DFT results

r2SCAN meta-GGA run on Ta₆InSb in No. 200 finished: zz component of the Ta electric-field-gradient tensor in its principal axis system = 7.09 ×10²¹ V/m², EFG asymmetry parameter η at the Ta site = 0.32, unsigned quadrupole coupling constant (QCC) of Ta = 543 MHz, frequency of the uppermost Ta NQR line = 115 MHz, zz component of the In electric-field-gradient tensor in its principal axis system = 0.00 ×10²¹ V/m², zz component of the Sb electric-field-gradient tensor in its principal axis system = 0.00 ×10²¹ V/m²
r2SCAN meta-GGA run on CaAu3Al7 in R-3c finished: zz component of the Ca electric-field-gradient tensor in its principal axis system = 0.71 ×10²¹ V/m², EFG asymmetry parameter η at the Ca site = 0.00, unsigned quadrupole coupling constant (QCC) of Ca = 0.696 MHz, frequency of the uppermost Ca NQR line = 0.149 MHz
r2SCAN meta-GGA run on Fe₃Rh₄Al in No. 47 finished: zz component of the Al electric-field-gradient tensor in its principal axis system = 0.38 ×10²¹ V/m², EFG asymmetry parameter η at the Al site = 0.35, unsigned quadrupole coupling constant (QCC) of Al = 1.35 MHz, frequency of the uppermost Al NQR line = 0.396 MHz
r2SCAN meta-GGA run on Ag₂GaGeS₄ in No. 82 finished: zz component of the Ga electric-field-gradient tensor in its principal axis system = 0.15 ×10²¹ V/m², EFG asymmetry parameter η at the Ga site = 0.00, unsigned quadrupole coupling constant (QCC) of Ga = 0.610 MHz, frequency of the uppermost Ga NQR line = 0.305 MHz, zz component of the Ge electric-field-gradient tensor in its principal axis system = -0.76 ×10²¹ V/m², EFG asymmetry parameter η at the Ge site = 0.00
r²SCAN+rVV10 run on Li₂CeAcSe₄ in No. 10 finished: zz component of the Ac electric-field-gradient tensor in its principal axis system = 8.08 ×10²¹ V/m², EFG asymmetry parameter η at the Ac site = 0.43
r2SCAN meta-GGA run on Mg2Au9 in C2/m finished: zz component of the Mg electric-field-gradient tensor in its principal axis system = -0.07 ×10²¹ V/m², EFG asymmetry parameter η at the Mg site = 0.55, unsigned quadrupole coupling constant (QCC) of Mg = 0.354 MHz, frequency of the uppermost Mg NQR line = 0.101 MHz
r²SCAN+U run on ZnNi2O4 in I41/amd finished: zz component of the Zn electric-field-gradient tensor in its principal axis system = -1.07 ×10²¹ V/m², EFG asymmetry parameter η at the Zn site = 0.00, unsigned quadrupole coupling constant (QCC) of Zn = 3.17 MHz, frequency of the uppermost Zn NQR line = 0.951 MHz, zz component of the Ni electric-field-gradient tensor in its principal axis system = -4.75 ×10²¹ V/m², EFG asymmetry parameter η at the Ni site = 0.28
r2SCAN meta-GGA run on CaZn₃Ge₂ in No. 12 finished: zz component of the Ca electric-field-gradient tensor in its principal axis system = 0.59 ×10²¹ V/m², EFG asymmetry parameter η at the Ca site = 0.77, unsigned quadrupole coupling constant (QCC) of Ca = 0.587 MHz, frequency of the uppermost Ca NQR line = 0.118 MHz
r2SCAN meta-GGA run on Ti₁₂GaAl₃ in No. 47 finished: zz component of the Ga electric-field-gradient tensor in its principal axis system = -0.74 ×10²¹ V/m², EFG asymmetry parameter η at the Ga site = 0.09, unsigned quadrupole coupling constant (QCC) of Ga = 3.07 MHz, frequency of the uppermost Ga NQR line = 1.54 MHz
r²SCAN+rVV10 run on C₁₄H₁₄CdN₄S₂ in No. 14 finished: zz component of the Cd electric-field-gradient tensor in its principal axis system = 8.50 ×10²¹ V/m², EFG asymmetry parameter η at the Cd site = 0.16, zz component of the S electric-field-gradient tensor in its principal axis system = 21.3 ×10²¹ V/m², EFG asymmetry parameter η at the S site = 0.28, unsigned quadrupole coupling constant (QCC) of S = 35.8 MHz, frequency of the uppermost S NQR line = 18.1 MHz
r2SCAN meta-GGA run on YNi₃P₂ in No. 12 finished: zz component of the Y electric-field-gradient tensor in its principal axis system = -2.27 ×10²¹ V/m², EFG asymmetry parameter η at the Y site = 0.57
r²SCAN+rVV10 run on Ba₃AlSb₃ in No. 64 finished: zz component of the Al electric-field-gradient tensor in its principal axis system = -0.58 ×10²¹ V/m², EFG asymmetry parameter η at the Al site = 0.71, unsigned quadrupole coupling constant (QCC) of Al = 2.06 MHz, frequency of the uppermost Al NQR line = 0.571 MHz
r2SCAN meta-GGA run on Sc₃MnGa₃ in No. 12 finished: zz component of the Mn electric-field-gradient tensor in its principal axis system = -2.64 ×10²¹ V/m², EFG asymmetry parameter η at the Mn site = 0.94, unsigned quadrupole coupling constant (QCC) of Mn = 21.1 MHz, frequency of the uppermost Mn NQR line = 5.64 MHz
r2SCAN meta-GGA run on NaW₂O₅(AsO₄) in No. 19 finished: zz component of the Na electric-field-gradient tensor in its principal axis system = -0.98 ×10²¹ V/m², EFG asymmetry parameter η at the Na site = 0.90, unsigned quadrupole coupling constant (QCC) of Na = 2.47 MHz, frequency of the uppermost Na NQR line = 1.39 MHz, zz component of the As electric-field-gradient tensor in its principal axis system = 5.43 ×10²¹ V/m², EFG asymmetry parameter η at the As site = 0.75
r2SCAN meta-GGA run on Ca₂ScVO₆ in No. 14 finished: zz component of the Ca electric-field-gradient tensor in its principal axis system = -2.06 ×10²¹ V/m², EFG asymmetry parameter η at the Ca site = 0.17, unsigned quadrupole coupling constant (QCC) of Ca = 2.04 MHz, frequency of the uppermost Ca NQR line = 0.435 MHz, zz component of the Sc electric-field-gradient tensor in its principal axis system = -0.54 ×10²¹ V/m², EFG asymmetry parameter η at the Sc site = 0.42
r2SCAN meta-GGA run on Mg₂RhSi₂ in No. 12 finished: zz component of the Rh electric-field-gradient tensor in its principal axis system = -6.97 ×10²¹ V/m², EFG asymmetry parameter η at the Rh site = 0.15
r2SCAN meta-GGA run on CaP₂S₆ in No. 15 finished: zz component of the Ca electric-field-gradient tensor in its principal axis system = 1.93 ×10²¹ V/m², EFG asymmetry parameter η at the Ca site = 0.40, unsigned quadrupole coupling constant (QCC) of Ca = 1.91 MHz, frequency of the uppermost Ca NQR line = 0.402 MHz, zz component of the P electric-field-gradient tensor in its principal axis system = -3.97 ×10²¹ V/m², EFG asymmetry parameter η at the P site = 0.65
r²SCAN+rVV10 run on Rb₃FeSe₄ in No. 5 finished: zz component of the Fe electric-field-gradient tensor in its principal axis system = -5.90 ×10²¹ V/m², EFG asymmetry parameter η at the Fe site = 0.29
r2SCAN meta-GGA run on TlGdW2O8 in C2/c finished: zz component of the W electric-field-gradient tensor in its principal axis system = 29.7 ×10²¹ V/m², EFG asymmetry parameter η at the W site = 0.84
r2SCAN meta-GGA run on TiTa₆Nb in No. 38 finished: zz component of the Ti electric-field-gradient tensor in its principal axis system = -0.46 ×10²¹ V/m², EFG asymmetry parameter η at the Ti site = 0.27, unsigned quadrupole coupling constant (QCC) of Ti = 2.77 MHz, frequency of the uppermost Ti NQR line = 0.589 MHz, zz component of the Nb electric-field-gradient tensor in its principal axis system = -2.94 ×10²¹ V/m², EFG asymmetry parameter η at the Nb site = 0.15
r2SCAN meta-GGA run on Sc2Pd9Bi in P4/mmm finished: zz component of the Sc electric-field-gradient tensor in its principal axis system = 0.29 ×10²¹ V/m², EFG asymmetry parameter η at the Sc site = 0.00, unsigned quadrupole coupling constant (QCC) of Sc = 1.52 MHz, frequency of the uppermost Sc NQR line = 0.325 MHz, zz component of the Bi electric-field-gradient tensor in its principal axis system = 9.69 ×10²¹ V/m², EFG asymmetry parameter η at the Bi site = 0.00
r²SCAN+rVV10 run on Na4USe5 in I4/m finished: zz component of the Na electric-field-gradient tensor in its principal axis system = 0.58 ×10²¹ V/m², EFG asymmetry parameter η at the Na site = 0.11, unsigned quadrupole coupling constant (QCC) of Na = 1.47 MHz, frequency of the uppermost Na NQR line = 0.735 MHz
r2SCAN meta-GGA run on Sc₃RhPd₂Ga₃ in No. 189 finished: zz component of the Sc electric-field-gradient tensor in its principal axis system = -0.60 ×10²¹ V/m², EFG asymmetry parameter η at the Sc site = 0.03, unsigned quadrupole coupling constant (QCC) of Sc = 3.20 MHz, frequency of the uppermost Sc NQR line = 0.686 MHz, zz component of the Rh electric-field-gradient tensor in its principal axis system = 8.27 ×10²¹ V/m², EFG asymmetry parameter η at the Rh site = 0.00
r2SCAN meta-GGA run on Tl4CaCdO8 in R3m finished: zz component of the Ca electric-field-gradient tensor in its principal axis system = -0.15 ×10²¹ V/m², EFG asymmetry parameter η at the Ca site = 0.00, unsigned quadrupole coupling constant (QCC) of Ca = 0.146 MHz, frequency of the uppermost Ca NQR line = 0.031 MHz, zz component of the Cd electric-field-gradient tensor in its principal axis system = -1.75 ×10²¹ V/m², EFG asymmetry parameter η at the Cd site = 0.00
r²SCAN+rVV10 run on KTlAgCl₄ in No. 63 finished: zz component of the K electric-field-gradient tensor in its principal axis system = -0.82 ×10²¹ V/m², EFG asymmetry parameter η at the K site = 0.10, unsigned quadrupole coupling constant (QCC) of K = 1.20 MHz, frequency of the uppermost K NQR line = 0.602 MHz, zz component of the Tl electric-field-gradient tensor in its principal axis system = -8.48 ×10²¹ V/m², EFG asymmetry parameter η at the Tl site = 0.10
r2SCAN meta-GGA run on Sr₂LaTaO₆ in No. 14 finished: zz component of the Sr electric-field-gradient tensor in its principal axis system = -5.48 ×10²¹ V/m², EFG asymmetry parameter η at the Sr site = 0.33, unsigned quadrupole coupling constant (QCC) of Sr = 40.5 MHz, frequency of the uppermost Sr NQR line = 6.68 MHz, zz component of the La electric-field-gradient tensor in its principal axis system = 5.52 ×10²¹ V/m², EFG asymmetry parameter η at the La site = 0.66
r2SCAN meta-GGA run on Th₂BeSiC in No. 11 finished: zz component of the Be electric-field-gradient tensor in its principal axis system = -0.48 ×10²¹ V/m², EFG asymmetry parameter η at the Be site = 0.45, unsigned quadrupole coupling constant (QCC) of Be = 0.620 MHz, frequency of the uppermost Be NQR line = 0.320 MHz, zz component of the Si electric-field-gradient tensor in its principal axis system = -0.92 ×10²¹ V/m², EFG asymmetry parameter η at the Si site = 0.22
r2SCAN meta-GGA run on TlAg2VS4 in I-42m finished: zz component of the Tl electric-field-gradient tensor in its principal axis system = 8.30 ×10²¹ V/m², EFG asymmetry parameter η at the Tl site = 0.00, zz component of the Ag electric-field-gradient tensor in its principal axis system = 8.22 ×10²¹ V/m², EFG asymmetry parameter η at the Ag site = 0.00, zz component of the V electric-field-gradient tensor in its principal axis system = -0.38 ×10²¹ V/m², EFG asymmetry parameter η at the V site = 0.00
r²SCAN+rVV10 run on BaPdBi in No. 194 finished: zz component of the Ba electric-field-gradient tensor in its principal axis system = -3.89 ×10²¹ V/m², EFG asymmetry parameter η at the Ba site = 0.00, unsigned quadrupole coupling constant (QCC) of Ba = 22.2 MHz, frequency of the uppermost Ba NQR line = 11.1 MHz, zz component of the Pd electric-field-gradient tensor in its principal axis system = 2.75 ×10²¹ V/m², EFG asymmetry parameter η at the Pd site = 0.00
r2SCAN meta-GGA run on Hf₃InB in No. 221 finished: zz component of the Hf electric-field-gradient tensor in its principal axis system = -62.5 ×10²¹ V/m², EFG asymmetry parameter η at the Hf site = 0.00, unsigned quadrupole coupling constant (QCC) of Hf = 5093 MHz, frequency of the uppermost Hf NQR line = 1091 MHz, zz component of the In electric-field-gradient tensor in its principal axis system = 0.00 ×10²¹ V/m², zz component of the B electric-field-gradient tensor in its principal axis system = 0.00 ×10²¹ V/m²
r²SCAN+U run on quadruple perovskite LaCu₃Cr₄O₁₂ finished: zz component of the La electric-field-gradient tensor in its principal axis system = 0.00 ×10²¹ V/m², zz component of the Cu electric-field-gradient tensor in its principal axis system = -12.0 ×10²¹ V/m², EFG asymmetry parameter η at the Cu site = 0.18, unsigned quadrupole coupling constant (QCC) of Cu = 63.7 MHz, frequency of the uppermost Cu NQR line = 32.0 MHz, zz component of the Cr electric-field-gradient tensor in its principal axis system = -0.96 ×10²¹ V/m²
r2SCAN meta-GGA run on Hf₂FeGa in No. 123 finished: zz component of the Ga electric-field-gradient tensor in its principal axis system = -2.78 ×10²¹ V/m², EFG asymmetry parameter η at the Ga site = 0.00, unsigned quadrupole coupling constant (QCC) of Ga = 11.5 MHz, frequency of the uppermost Ga NQR line = 5.76 MHz